cubic LaSnB12 (Fm-3m) | r2SCAN meta-GGA | energy above hull (E_hull): 115 meV per atom | cohesive energy of the solid: 6.02 eV atom⁻¹ | electronic density of states at the Fermi level N(E_F): 0.08 per eV per atom | bare electronic specific heat coefficient γ: 2.8 mJ/(mol K²) | crystallographic density D_x: 4.43 g/cm3 | DFT+SOC formation energy: -0.197 eV atom⁻¹
trigonal Cs3KPb2F9 (P-3m1) | r2SCAN meta-GGA | energy above hull (E_hull): 24 meV per atom | cohesive energy of the solid: 3.80 eV atom⁻¹ | electronic density of states at the Fermi level N(E_F): 0.19 per eV per atom | bare electronic specific heat coefficient γ: 6.8 mJ/(mol K²) | crystallographic density D_x: 5.18 g/cm3 | DFT+SOC formation energy: -2.663 eV atom⁻¹